First-principles data

BiRhHf14Ti8O48 in Cmm2 by r2SCANh -> magnetic moment per formula unit 0.00 μB
AgCl$_{6}$HgRb$_{2}$ in P2$_{1}$/c by r2SCAN+rVV10 -> magnetic moment per formula unit 0.00 μB
CoCu$_{8}$O$_{16}$Sr$_{7}$ in P1 by r2SCAN+U -> magnetic moment per formula unit 0.00 μB
B$_{2}$HfMo in Amm2 by r²SCAN -> magnetic moment per formula unit 0.00 μB
GeMn$_{2}$Se$_{4}$ in I$\bar{4}$2m by PBEsol+U -> magnetic moment per formula unit 0.00 μB
Ir$_{2}$SnSr$_{2}$ in Immm by r2SCAN+rVV10 -> magnetic moment per formula unit 0.00 μB
As$_{4}$Hf$_{5}$ in I4/m by r²SCAN -> magnetic moment per formula unit 0.00 μB
FeLa$_{2}$NiSi$_{4}$ in Amm2 by GGA-PBEsol (remark: other calculations of this phase find no net moment) -> magnetic moment per formula unit 0.97 μB
CaMgCo2Si2 in P-3m1 by TPSS (remark: another spin order may be lower) -> magnetic moment per formula unit 0.90 μB
HgZn4O5 in C2/c by r²SCAN -> magnetic moment per formula unit 0.00 μB
Li5NiMn2O8 in C2/m by r2SCAN+U -> magnetic moment per formula unit 7.00 μB
Al$_{2}$ErSi$_{2}$ in P$\bar{3}$m1 by r²SCAN (remark: 4f moments left out) -> magnetic moment per formula unit 0.00 μB
Ba$_{2}$CrKTe$_{5}$ in P2$_{1}$/m by r2SCAN+rVV10 -> magnetic moment per formula unit 0.00 μB
Br$_{7}$Cs$_{3}$S$_{2}$Ti$_{2}$ in Cmcm by r²SCAN -> magnetic moment per formula unit 0.00 μB
ThHg3 in Pm-3m by r²SCAN -> magnetic moment per formula unit 0.00 μB
Cr$_{2}$Cs$_{2}$O$_{7}$Sb$_{2}$ in C2/m by PBE+U -> magnetic moment per formula unit 0.00 μB
tetragonal GaMn$_{3}$ by AM05 (remark: not the ground state) -> magnetic moment per formula unit 4.73 μB
NaS$_{2}$Sn in R$\bar{3}$m by r2SCAN+rVV10 -> magnetic moment per formula unit 0.00 μB
Mn3WO6 in R3 by LAK -> magnetic moment per formula unit 4.99 μB
osmium monosilicide in F$\bar{4}$3m by r2SCAN+rVV10 -> magnetic moment per formula unit 0.00 μB
GaRu$_{3}$Y$_{2}$ in R$\bar{3}$m by r²SCAN (remark: the magnetic order is undecided) -> magnetic moment per formula unit 1.99 μB
B$_{15}$BeCrDy$_{4}$Mn$_{3}$ in Pm by r²SCAN (remark: 4f moments left out) -> magnetic moment per formula unit 0.00 μB
strontium phosphide in P$\bar{3}$m1 by GGA-PBE -> magnetic moment per formula unit 0.00 μB
AlGe$_{3}$Sr$_{4}$ in Pmm2 by r²SCAN -> magnetic moment per formula unit 0.00 μB
As$_{6}$CuGa$_{7}$Te$_{2}$ in P$\bar{4}$m2 by r²SCAN -> magnetic moment per formula unit 0.00 μB
ClCuO$_{2}$Sr$_{2}$ in R$\bar{3}$m by r2SCAN+rVV10 -> magnetic moment per formula unit 0.00 μB
Cd$_{3}$Mn$_{2}$Te$_{5}$ in I$\bar{4}$m2 by r²SCAN -> magnetic moment per formula unit 0.00 μB
Cu$_{4}$S$_{3}$Te in Pmn2$_{1}$ by r2SCAN+rVV10 -> magnetic moment per formula unit 0.00 μB
AuLi$_{5}$O$_{4}$ in C2/m by GGA-PBE -> magnetic moment per formula unit 0.00 μB
lanthanum vanadite in I4/mcm by r2SCAN+U -> magnetic moment per formula unit 0.00 μB
Ca4Se3 in R-3m by rev-vdW-DF2 -> magnetic moment per formula unit 0.00 μB
CCe$_{2}$N$_{4}$ in P$\bar{3}$m1 by r²SCAN -> magnetic moment per formula unit 0.00 μB